Computed values

* LaMgAl11O19 (space group P63mc): DFT-r2SCAN r2SCAN gap without SOC 4.97 eV
* AcCuOS (space group P4/nmm): DFT-r2SCAN r2SCAN gap without SOC 1.96 eV
* BaAu₂GeSe₂S₂ (space group C2): DFT-r2SCAN r2SCAN gap without SOC 0.97 eV
* C₁₁H₁₄O₃S₂ (space group P2₁): DFT-r2SCAN r2SCAN gap without SOC 3.45 eV
* Ba₃Bi₂ (space group R3̄c): DFT-r2SCAN r2SCAN gap without SOC 0.96 eV
* SrAu₂P₄ (space group Fddd): DFT-r2SCAN r2SCAN gap without SOC 0.16 eV
* KLiAgBr₃ (space group P2₁/m): DFT-r2SCAN r2SCAN gap without SOC 3.13 eV
* Sn(SO₄)₂ (tin(IV) sulfate) (space group P2₁/c): DFT-r2SCAN r2SCAN gap without SOC 3.74 eV
* Cs₂CdBr₄ (cesium tetrabromocadmate) (space group Pnma): DFT-r2SCAN r2SCAN gap without SOC 3.91 eV
* NH₄MgBr₃ (space group P6₃): DFT-r2SCAN r2SCAN gap without SOC 4.93 eV
* C₁₂H₁₁N₅O₆S (space group P1̄): DFT-r2SCAN r2SCAN gap without SOC 2.29 eV
* Na3TeCl7 (space group Cm): DFT-r2SCAN r2SCAN gap without SOC 3.14 eV
* CsSr₂IO₆ (space group R3): DFT-r2SCAN r2SCAN gap without SOC 3.16 eV
* BaSb (space group P6̄m2): DFT-r2SCAN r2SCAN gap without SOC 0.36 eV
* PbZn2(BO3)2 (space group Pccn): DFT-r2SCAN r2SCAN gap without SOC 3.90 eV